Simulation summary

## yttrium sesquiselenide (Y₂Se₃) (Fddd, #70)
r2SCAN+rVV10 with HSE06 band edges results
p-type Fermi-level pinning energy relative to the valence band maximum: 0.71 eV
n-type pinning energy below the conduction band minimum: -0.87 eV

## barium peroxide (BaO₂) (C2/c, #15)
r2SCAN with HSE06 band edges results
remark: only lower bounds
p-type Fermi-level pinning energy relative to the valence band maximum: 0.10 eV

## cubic barium yttrium tantalate
r2SCAN with HSE06 band edges results
remark: The perfect crystal gains by a distortion that a defect or a carrier set off in another calculation, so it is probably unstable at 0 K, and these numbers are for the undistorted form
p-type Fermi-level pinning energy relative to the valence band maximum: 1.11 eV
n-type pinning energy below the conduction band minimum: 0.07 eV

## beta-AlGaO₃
r2SCAN with HSE06 band edges results
remark: only lower bounds
p-type Fermi-level pinning energy relative to the valence band maximum: 0.62 eV
n-type pinning energy below the conduction band minimum: 0.25 eV